Calculated properties

SrRuIr2Ga4 (space group R-3m) / r2SCAN meta-GGA / real dielectric function ε1(633 nm) 2.8 / imaginary permittivity ε″ at 633 nm 17
InCrSe2 (space group R3m) / r2SCAN meta-GGA / width of the photon-energy range with hyperbolic dispersion 0.00 eV / average interband ε₂ between 800 and 2500 nm 6.9
Ti3Ni4Sb4 (space group I-42m), (110) surface, ending in TiNi2Sb2 over Ni, from the bulk band edges / r2SCAN meta-GGA / conduction band minimum below the vacuum level 3.98 eV
olivine LiScGeO4 / r2SCAN meta-GGA / pressure coefficient of the band gap dE_g/dP 20.7 meV/GPa / calculated slope of Eg versus the natural logarithm of volume -2.16 eV / calculated dE_g^dir/d ln V -2.09 eV / bulk modulus B 104 GPa
intermetallic Mg4CuAu3 (space group #166) / r2SCAN meta-GGA / shortest Mg–Au distance 2.72 Å / shortest Mg–Cu distance 2.80 Å
intermetallic Ba2Pd (space group #139) / AM05 / lowest zone-centre optic mode frequency (negative when imaginary) 33.67 cm-1
Mn4Fe2Pb3Ge3 (space group Pmmm), 1 + 1 superlattice / DFT (PBEsol) / formation enthalpy 0.13 eV per atom
Na3SmBr6 (space group R-3), electrons / HSE06 hybrid DFT / Seebeck coefficient at 900 K and a carrier concentration of 1e+18 cm⁻³ -814 uV/K / Seebeck coefficient at 900 K and a carrier concentration of 1e+19 cm⁻³ -616 uV/K / Seebeck coefficient at 900 K and a carrier concentration of 1e+20 cm⁻³ -417 uV/K / Seebeck coefficient at 900 K and a carrier concentration of 1e+21 cm⁻³ -217 uV/K